Simulation summary

Crystal	Symmetry	Case	Functional	Result
hafnium carbodiimide	Pbcn	n-type conduction	HSE06+SOC	peak thermoelectric power factor per relaxation time at 300 K for a thermopower magnitude of 100 μV/K or more 5.4 ×10¹⁰ W/(m K² s)
Rb₂CsRhF₆	Fm-3m	-	DFT-PBEsol	lowest ω_opt(Γ) (< 0 if imaginary) -87.75 1/cm
LiSr3TaO6	R-3c	holes	HSE06+SOC	S at carrier concentration 1e+18 cm⁻³ and T = 600 K 799 μV K⁻¹; S at carrier concentration 1e+19 cm⁻³ and T = 600 K 601 μV K⁻¹; S at carrier concentration 1e+20 cm⁻³ and T = 600 K 403 μV K⁻¹; S at carrier concentration 1e+21 cm⁻³ and T = 600 K 209 μV K⁻¹
Mo₁₆Co₁₅Ga₁₆	I-43m	-	DFT-r2SCAN	K_0 196 GPa